PET-MAD-S 1.6 (machine-learned potential) predicts that BaGaPO in P3m1 has a lowest optical phonon at the zone centre (negative if imaginary) of 92.83 cm⁻¹, a mean lattice thermal conductivity at 300 K of 5.184 W/(m K), a lattice thermal conductivity across the c axis at 300 K of 5.480 W/(m K), a lattice thermal conductivity along the c axis at 300 K of 4.592 W/(m K) and a mean lattice thermal conductivity at 300 K with a single isotope of each element of 5.212 W/(m K).

r2SCAN+rVV10 with HSE06 band edges predicts that Pm-3m BaMoO3(100) on Fddd SrN6(011) (remark: this method failed a lab check: a barrier's change between two metals on one substrate) has an electron barrier of 1.53 eV and a hole barrier of 3.38 eV.

r²SCAN gives arsenic substituting for tellurium (As<sub>Te</sub>) (next to 4 Ge and 2 Sn) in monoclinic Sn<sub>3</sub>Ge<sub>3</sub>Se<sub>4</sub>Te<sub>2</sub> in Cm (doped with 12.5% arsenic) a lattice constant a of 18.28 Å, a lattice constant b of 4.146 Å, a lattice constant c of 8.690 Å, a mean distance from the doped site to its 6 nearest neighbours of 2.870 Å and a change in volume per atom of -2.372 %.

r²SCAN predicts that interfacial N-site O in the In<sub>0.25</sub>Ga<sub>0.75</sub>N/GaN(0001) heterostructure (0.95×10¹⁴ atoms/cm²) has a segregation energy (from the interior of GaN) of -0.51 eV and a segregation energy (from the interior of In0.25Ga0.75N) of -0.07 eV.

r2SCAN+rVV10 gives monoclinic C<sub>11</sub>H<sub>12</sub>N<sub>6</sub>O<sub>3</sub> in Cc an electron mass (at 5° from c) of 3.9 m_e, an electron mass (along b) of 11 m_e and an electron mass (at 5° from the normal to the bc plane) of 14 m_e.

optPBE-vdW gives the (010) surface of Ga2AlBAs4 in Cm (7.7 Å film) a surface electron affinity of 4.39 eV.

r²SCAN gives orthorhombic NiAg<sub>2</sub>Zn<sub>3</sub> in Cmmm an interband ε2 (0.5 eV) of 31, an interband ε2 (0.75 eV) of 25, an interband ε2 (1 eV) of 12, an interband ε2 (1.25 eV) of 7.5, an interband ε2 (1.5 eV) of 6.5 and an interband ε2 (2 eV) of 7.4.

r2SCAN+rVV10 predicts that orthorhombic ordered Ba<sub>0.75</sub>Sr<sub>0.25</sub>S in Cmmm (evaluated at temperature T = 300 K) has a frequency below which heat is carried in 100 nm grains (50%) of 59 cm-1 and a frequency below which heat is carried in 100 nm grains (90%) of 123 cm-1.